Simulation summary

According to r²SCAN, Mn3C [Pnma] has a mean linear thermal expansion at 300 K of 11.8 ppm/K, a mean linear thermal expansion from 300 to 1000 K of 12.7 ppm/K, a fully quasi harmonic thermal expansion at 300 K of 12.3 ppm/K, an electrons part of thermal expansion of -0.4 ppm/K, a mean Gruneisen parameter at 300 K of 1.13 and a thermal pressure at 300 K of 3.8 MPa/K. When it is measured, the linear thermal expansion coefficient is 7 10⁻⁶/K.
At the r²SCAN level, V2La3N6 [I4/mmm] shows a mean linear thermal expansion at 300 K of 8.8 ppm/K, a mean linear thermal expansion from 300 to 1000 K of 9.8 ppm/K, a fully quasi harmonic thermal expansion at 300 K of 9.3 ppm/K, a mean Gruneisen parameter at 300 K of 1.76, a thermal pressure at 300 K of 4.2 MPa/K and a zero point swelling of 0.59 % of volume.